{"compound": "CaBe2N2", "space_group": "I4/mcm", "system": "face: (0 0 1), atoms: as cut", "method": "a search for surface states (r2SCAN)", "calculated gap at the face [eV]": 0.00}